First-principles data

At the r²SCAN+rVV10 level, AgSb3 (space group R-3m) shows a volume of the conventional unit cell (hexagonal axes) of 310.6 Å³ and a number of formula units Z of 3.
At the r2SCAN meta-GGA level, Hg1 Pb2 (space group P-3m1, trigonal) shows a unit cell volume (Z = 1) of 87.66 Å³ and a volume per atom of 29.22 Å³.
According to DFT (PBEsol), RbClF2 (space group R-3m) has a conventional cell volume (hexagonal axes) of 309.3 Å³, a number of formula units Z of 3 and a volume per atom of 25.78 Å³.
According to PET-OMat-S (machine-learned potential), BaNi2Si (space group Pmmn) has a volume of the unit cell of 161.2 Å³ and a number of formula units Z of 2.
At the r2SCAN meta-GGA level, Ga7 Ge1 Na2 (space group P-4m2, tetragonal) shows a conventional cell volume (Z = 1) of 199.7 Å³ and a volume per atom of 19.97 Å³.
According to MACE-MPA-0 (machine-learned potential), antifluorite rubidium monoxide (space group Fm-3m, cubic) has a cell volume V of 318.0 Å³ and a number of atoms in the cell of 12.
At the r²SCANh level, F5 La1 Sr1 (space group P4/mmm, tetragonal) shows a cell volume V (7 atoms) of 96.11 Å³.
At the DFT (PBE) level, As1 Bi1 Nb2 S4 (space group P-3m1, trigonal) shows a unit-cell volume (Z = 1) of 166.2 Å³.
At the r2SCAN meta-GGA level, cesium hexafluoroaurate (space group R-3, rhombohedral) shows a cell volume (hexagonal axes, 24 atoms) of 427.2 Å³.
At the PET-OMat-S (machine-learned potential) level, iron indium sulfide (space group I-4, tetragonal) shows a volume of the conventional unit cell of 346.5 Å³ and a number of atoms in the cell of 14.
According to r²SCAN+rVV10, Bi3 Y5 (space group P63/mcm, hexagonal) has a unit-cell volume of 460.2 Å³ and a number of atoms in the cell of 16.
At the r2SCAN meta-GGA level, Ag2 La4 O1 (space group I4/mmm, tetragonal) shows a cell volume of 386.0 Å³ and a number of atoms in the cell of 14.
According to r2SCAN meta-GGA, Ag2 Au1 Sn1 (space group P3m1, trigonal) has a conventional cell volume (Z = 1) of 78.25 Å³.
According to GFN1-xTB (tight binding), zincblende boron arsenide has a unit cell volume (8 atoms) of 104.5 Å³.
At the r2SCAN meta-GGA level, Au2 Pd5 Sb1 (space group I4/mmm, tetragonal) shows a cell volume of 258.5 Å³ and a number of atoms in the cell of 16.
At the rev-vdW-DF2 level, GaLuO3 (space group R3m) shows a cell volume (hexagonal axes, 15 atoms) of 194.6 Å³.
At the HSE06 hybrid DFT level, Ag1 Cd1 Li1 Se3 Si1 Te1 (space group P1, triclinic) shows a unit cell volume of 210.5 Å³, a number of formula units Z of 1 and a volume per atom of 26.31 Å³.
According to DFT (PBE), Li3 Si1 (space group Fm-3m, cubic) has a unit-cell volume of 231.5 Å³ and a number of formula units Z of 4.
According to optB86b-vdW, Al1 Ba2 (space group C2/m, monoclinic) has a unit cell volume of 543.7 Å³ and a number of formula units Z of 4.
At the DFT (PBEsol) level, Au8 Mn1 Sc2 Ti1 (space group I4/mmm, tetragonal) shows a cell volume V of 409.6 Å³ and a number of atoms in the cell of 24.
At the MACE-MPA-0 (machine-learned potential) level, Ca3ZnO4 (space group P-43m) shows a unit cell volume of 133.6 Å³ and a number of atoms in the cell of 8.
At the r2SCAN meta-GGA level, B1 Hf3 (space group Pmn21, orthorhombic) shows a volume of the unit cell of 282.2 Å³ and a number of formula units Z of 4.
At the r2SCAN meta-GGA level, Al3 Nb1 Pd6 Ta2 (space group Cmmm, orthorhombic) shows a unit cell volume (Z = 2) of 361.7 Å³.
At the PET-MAD-S 1.6 (machine-learned potential) level, As3 Bi1 Se6 (space group P21/m, monoclinic) shows a unit cell volume (20 atoms) of 548.4 Å³.
At the MACE-MPA-0 (machine-learned potential) level, BaSr2Ca3O6 (space group C2) shows a cell volume (24 atoms) of 478.9 Å³ and a volume per atom of 19.95 Å³.
At the HSE06 hybrid DFT level, Co1 Ga5 U1 (space group P4/mmm, tetragonal) shows a volume of the unit cell of 116.4 Å³, a number of formula units Z of 1 and a volume per atom of 16.63 Å³.
At the r²SCAN+rVV10 level, Bi8 Se1 Sn1 (space group Imm2, orthorhombic) shows a unit cell volume (Z = 2) of 682.0 Å³ and a volume per atom of 34.10 Å³.
At the vdW-DF3-opt1 level, Ge1 N1 Ti2 (space group R-3m, rhombohedral) shows a volume of the conventional unit cell (hexagonal axes, 12 atoms) of 153.3 Å³ and a volume per atom of 12.77 Å³.
At the DFT (PBEsol) level, silver (space group Fm-3m, cubic) shows a unit cell volume of 66.58 Å³ and a number of atoms in the cell of 4.
According to DFT (PBEsol), Sc3C2Cl (space group P-3m1) has a unit-cell volume (6 atoms) of 87.09 Å³.
According to r²SCAN+rVV10, C9H9N3O5 (space group P21, monoclinic) has a conventional cell volume of 472.7 Å³ and a number of atoms in the cell of 52.
At the PET-OMAD-S (machine-learned potential) level, Au4 K1 Sn2 (space group I4/mcm, tetragonal) shows a cell volume of 641.6 Å³, a number of atoms in the cell of 28 and a volume per atom of 22.92 Å³.